Crystal & Space group & Case & Method & Result \\
\hline
Rb₂KTlCl₄ & P2/m & - & r2SCAN+rVV10 & energy of formation -2.00 eV/atom \\
Ca₂RhIr₃As₄ & P4̄m2 & - & r2SCAN & states at the Fermi level per eV per atom of its element (Ca 3d) 0.24; states at the Fermi level per eV per atom of its element (Rh 4d) 0.85; states at the Fermi level per eV per atom of its element (Ir 5d) 0.46; states at the Fermi level per eV per atom of its element (As 4s) 0.026; states at the Fermi level per eV per atom of its element (As 4p) 0.28 \\
MgCdSn₂O₄ & Pmm2 & - & rev-vdW-DF2 & extinction coefficient at 193 nm 1.043 \\
Zr5TaC6 & C2/m & - & r2SCAN & colour CIELAB (L*) 70; colour CIELAB (a*) 2; colour CIELAB (b*) 1; colour CIELAB (C*) 2 \\
Fe₂VSe₃ & P2₁/m & - & r2SCAN+rVV10 & volume 20.2 Å³/atom \\
CoSnSi₂ & Pmmn & - & r2SCAN & net moment 0.00 μB/atom \\
Sr₂Si₅N₈ & Pmn2₁ & - & r2SCAN & hole Frohlich coupling 3.14; hole polaron binding 204 meV; hole polaron mass 3.2 m_e; mean longitudinal polar phonon 62 meV \\
SrCaAs2O7 & P-1 & - & r2SCAN & elastic constant (C24) -2.2 GPa; elastic constant (C25) -2.1 GPa; elastic constant (C26) -12.7 GPa; elastic constant (C34) 8.9 GPa; elastic constant (C35) -7.3 GPa; elastic constant (C36) -0.8 GPa \\
PtAgCu2 & R-3m & (11-20) surface, 6.8 Å film & PET-OMat-S (machine-learned potential) & surface energy 1.44 J/m2 \\
BiTi4S8 & C2 & - & r2SCAN & net moment 0.00 μB/atom \\
Zr₂Ge & I4/mcm & - & PBEsol & shear modulus 88 GPa; Young's modulus 216 GPa \\
Bi(HSeO₃)(SeO₃) & Cmc2₁ & (0 1 0) surface plane, terminated by O over H, from the bulk band edges & r2SCAN+rVV10 & surface ionization energy 7.05 eV \\